DFT results

Ir2CoZn (R3m) | BEEF-vdW | net moment 2.28 μB per formula unit
LiMgBeSi2B11 (Cmc21) | r²SCAN | net moment 0.00 μB per formula unit
CsAsSe2 (C2/m) | HSE06 | net moment 0.00 μB per formula unit
BiSc3Te2 (Immm) | r2SCAN+D4 | net moment 0.00 μB per formula unit
Sc2Te3 (R-3m) | r2SCAN+rVV10 | net moment 0.00 μB per formula unit
Sr3Ag4Ga4 (Immm) | r²SCAN | net moment 0.00 μB per formula unit
EuNi2As2 (I4/mmm) | PBE (remark: other calculations of this phase find no net moment) | net moment 6.80 μB per formula unit
CsAgPtTe2 (P2/m) | r²SCAN | net moment 0.00 μB per formula unit
KRuO3 (P21/c) | BEEF-vdW (remark: another spin order may be lower) | net moment 1.0 μB per formula unit
LiEu2CuGe2 (Imm2) | PBE | net moment 0.00 μB per formula unit
BaMgO2 (I-42d) | HSEsol | net moment 0.00 μB per formula unit
Li2SrGeS4 (I-42m) | r²SCAN | net moment 0.00 μB per formula unit
Cs3FeCl4F2 (P4/mmm) | r2SCAN+U+rVV10 | net moment 0.00 μB per formula unit
full-Heusler MnCo2Ge | LAK | net moment 5.13 μB per formula unit
PbMg15Nb32O96 (C2) | r²SCAN | net moment 0.00 μB per formula unit
Rb2NaYCl6 (Fm-3m) | r2SCAN+rVV10 | net moment 0.00 μB per formula unit